Task: estimate the r²SCAN result for FeIn5Yb in P4/mmm (remark: not the ground state; doubtful).
Answer: conventional cell volume 160.6 Å³ and number of formula units Z 1

Q: What does PET-OMat-S (machine-learned potential) give for Cu2S3Si in Imm2?
A: The unit cell volume (12 atoms) is 213.9 Å³.

Task: estimate the r2SCAN+rVV10 result for C7HfTa6 in Immm.
Answer: volume of the conventional unit cell 313.8 Å³ and number of atoms in the cell 28

Task: estimate the GGA-PBEsol result for Heusler GaNi2V.
Answer: unit cell volume (Z = 4) 187.5 Å³

Q: What does GGA-PBE give for U2RhC2 in I4/mmm?
A: The cell volume (Z = 2) is 149.9 Å³.

Q: What does r²SCAN give for A15 Nb3Sn in Pm-3n?
A: The cell volume is 149.3 Å³, the number of formula units Z is 2 and the volume per atom is 18.66 Å³.

Q: What does GGA-PBEsol give for Ir8PdPt in P4/m?
A: The conventional cell volume is 141.8 Å³, the number of atoms in the cell is 10 and the volume per atom is 14.18 Å³.

Task: estimate the GGA-PBE result for Au2Ge7Ni4 in C2/m.
Answer: cell volume 419.9 Å³, number of formula units Z 2 and volume per atom 16.15 Å³

Q: What does GGA-PBEsol give for Li4O5Te in P-1?
A: The unit cell volume (20 atoms) is 183.1 Å³ and the volume per atom is 9.157 Å³.

Task: estimate the r2SCAN+rVV10 result for HfS4Sr2 in I-42d.
Answer: cell volume V (Z = 4) 618.5 Å³

Q: What does PET-MAD-S 1.6 (machine-learned potential) give for I6MgRhTl in P312?
A: The unit cell volume (9 atoms) is 352.3 Å³ and the volume per atom is 39.14 Å³.

Task: estimate the HSE06+D3 result for barium tetratitanate in Pmmn.
Answer: unit cell volume (Z = 2) 338.0 Å³

Q: What does rev-vdW-DF2 give for NbWSSe3 in P3m1?
A: The volume of the conventional unit cell (Z = 1) is 123.5 Å³.

Q: What does r2SCAN+rVV10 give for CoTaTe2 in P2_1/c?
A: The cell volume (16 atoms) is 365.4 Å³.

Q: What does vdW-DF-cx give for Ge2S3 in P6_3/mmc?
A: The unit-cell volume is 192.5 Å³ and the number of atoms in the cell is 10.

Task: estimate the r²SCAN result for In2Mg4O8 in Cm.
Answer: unit cell volume 1232 Å³ and number of formula units Z 8

Task: estimate the SevenNet-l3i5 (machine-learned potential) result for Co3Fe2Pt3 in P-4m2.
Answer: unit cell volume 102.9 Å³, number of atoms in the cell 8 and volume per atom 12.86 Å³

Q: What does r²SCAN give for Ir4Li2NiOs in Pmm2?
A: The unit-cell volume (Z = 1) is 105.4 Å³.

Task: estimate the r2SCAN+rVV10 result for NaSe4Sn2Tl in P2/m.
Answer: unit cell volume (8 atoms) 208.0 Å³

Task: estimate the HSE result for AgAl4Ir2Ni in Cmmm.
Answer: cell volume V (16 atoms) 218.0 Å³ and volume per atom 13.63 Å³

Q: What does r²SCAN give for LuPtC2 in P4/nmm?
A: The volume of the unit cell is 103.0 Å³, the number of atoms in the cell is 8 and the volume per atom is 12.88 Å³.

Task: estimate the SevenNet-0 (machine-learned potential) result for CuHfSi in Pnma.
Answer: unit-cell volume (Z = 4) 182.9 Å³ and volume per atom 15.24 Å³

Task: estimate the PET-OMAD-S (machine-learned potential) result for calcium magnesium silicide in P6_3mc.
Answer: unit cell volume (6 atoms) 133.2 Å³

Task: estimate the DFT-LDA result for AgGa2PTe2 in I-4m2.
Answer: volume of the unit cell (Z = 2) 310.5 Å³

Task: estimate the r²SCAN result for O5Sr2Y2 in Cmcm.
Answer: unit-cell volume 557.6 Å³ and number of formula units Z 4

Q: What does r²SCAN give for Rb3BiPa2O9 in P-3m1?
A: The unit cell volume is 242.6 Å³ and the number of atoms in the cell is 15.

Task: estimate the PET-OMat-S+D3(BJ) (machine-learned potential) result for copper silver selenide in Cmcm.
Answer: unit-cell volume (Z = 4) 223.1 Å³

Q: What does r²SCAN give for AcO4Ta in P2_1/c?
A: The volume of the conventional unit cell (Z = 4) is 343.4 Å³ and the volume per atom is 14.31 Å³.

Task: estimate the r²SCAN result for Cd3Mg2Se3Te2 in R3m.
Answer: unit cell volume (hexagonal axes) 911.8 Å³, number of formula units Z 3 and volume per atom 30.39 Å³

Task: estimate the PET-OMAD-S (machine-learned potential) result for CaClF in P6_3/mmc.
Answer: unit-cell volume (Z = 2) 106.2 Å³

Task: estimate the r²SCAN result for Mo3Ta2W4 in P3m1.
Answer: conventional cell volume (9 atoms) 145.4 Å³ and volume per atom 16.16 Å³

Task: estimate the GGA-PBE result for L10 FeNi in P4/mmm.
Answer: cell volume V (2 atoms) 22.65 Å³